Simulation summary

With r²SCAN+rVV10, we obtain for Br₄Cl₂Rb₂Ta in C2/m a field gradient Vzz (Rb) of -1.16 ×10²¹ V/m², a field gradient's asymmetry (Rb) of 0.27, a quadrupole coupling size (Rb) of 3.76 MHz, a highest NQR line (Rb) of 1.90 MHz, a field gradient Vzz (Ta) of 6.81 ×10²¹ V/m² and a field gradient's asymmetry (Ta) of 0.13.